First-principles data

- GaAl2As2Sb [I-4m2]: DFT-LDA unit cell volume (12 atoms) 291.3 Å³
- CoPtCu [P3m1]: DFT (PBEsol) conventional cell volume 37.95 Å³, number of formula units Z 1
- KMg2Zn2AsO3 [Amm2]: WC unit-cell volume (Z = 2) 303.7 Å³
- PtCo3Sn2Si2 [Pm]: PET-OMat-S (machine-learned potential) volume of the conventional unit cell (Z = 1) 123.1 Å³
- NaLi2YP2 [P-3m1]: r2SCAN meta-GGA unit cell volume 104.8 Å³, number of formula units Z 1, volume per atom 17.47 Å³
- Li2SnTeI2 [I4/mmm]: r2SCAN+rVV10 unit cell volume (Z = 6) 1050 Å³
- CoNi3Cu10 [C2]: DFT (PBEsol) cell volume V 308.2 Å³, number of formula units Z 2
- Mg3SSeTe [P3m1]: DFT (PBE) unit cell volume 167.1 Å³, number of atoms in the cell 6, volume per atom 27.84 Å³
- CsCrP2OS6 [C2]: r2SCAN+rVV10 cell volume V 548.5 Å³, number of formula units Z 2
- LaPt2Ag2 [I4/mmm]: r2SCAN meta-GGA unit-cell volume 208.5 Å³, number of formula units Z 2
- TaSn2S6 [P-3m1]: DFT-LDA unit cell volume 182.3 Å³, number of formula units Z 1
- antimony selenoiodide (SbSeI) [Pnma]: PBE+D3(BJ) cell volume 368.6 Å³, number of atoms in the cell 12, volume per atom 30.72 Å³
- Sc2HfB6 [R-3m]: r2SCAN+rVV10 conventional cell volume (hexagonal axes, 27 atoms) 268.1 Å³
- Nb5TaC3N3 [P3m1]: DFT (PBEsol) cell volume 131.4 Å³, number of atoms in the cell 12
- BaMg2LaMn [P4/mmm]: BEEF-vdW unit cell volume 154.8 Å³, number of formula units Z 1, volume per atom 30.96 Å³
- MgCd3S4 [R3m]: DFT (PBEsol) unit cell volume (hexagonal axes) 581.4 Å³, number of formula units Z 3
- γ-titanium monohydride [P42/mmc]: r2SCAN meta-GGA unit cell volume (Z = 2) 39.59 Å³
- ordered Zn0.5Cd0.5Se2 [P21/c]: HSE06 hybrid DFT unit cell volume (12 atoms) 273.9 Å³
- VIrB [Pnma]: r2SCAN meta-GGA volume of the conventional unit cell (12 atoms) 134.9 Å³
- CsKAu2 [P4/mmm]: AM05 unit-cell volume 135.3 Å³, number of formula units Z 1, volume per atom 33.81 Å³
- Y2Pt3Ga3 [Im-3m]: r2SCAN meta-GGA unit cell volume 634.2 Å³, number of atoms in the cell 32
- MgK2ZnH4F2 [I4/mmm]: HSE06 hybrid DFT unit-cell volume 255.7 Å³, number of formula units Z 2, volume per atom 12.78 Å³
- Fe5Co4Al [P4/mmm]: r2SCAN meta-GGA conventional cell volume (10 atoms) 114.4 Å³
- Fe5Ir3 [P4/mmm]: r2SCAN meta-GGA unit cell volume (Z = 1) 104.3 Å³, volume per atom 13.04 Å³
- LuPd3 [Pm-3m]: DFT (PBE) cell volume 68.36 Å³, number of atoms in the cell 4
- Ni [Fm-3m]: DFT (PBE) unit cell volume (4 atoms) 43.49 Å³
- NdNiBi [F-43m]: N12 unit-cell volume 285.4 Å³, number of formula units Z 4
- ScP2 [P6/mmm]: DFT-LDA unit cell volume (Z = 1) 47.14 Å³, volume per atom 15.71 Å³
- Ca2AuZn3 [Cm]: r2SCAN+SOC cell volume 249.6 Å³, number of atoms in the cell 12
- Co2Pt2SiGe [P-6m2]: DFT (PBE) (remark: doubtful) volume of the unit cell 81.61 Å³, number of formula units Z 1
- Pb4SnS5 [C2/m]: DFT (PBEsol) unit-cell volume (20 atoms) 506.2 Å³
- Ce3Ni7Al13Ge6 [R3m]: r2SCAN meta-GGA volume of the unit cell (hexagonal axes) 1477 Å³, number of atoms in the cell 87, volume per atom 16.98 Å³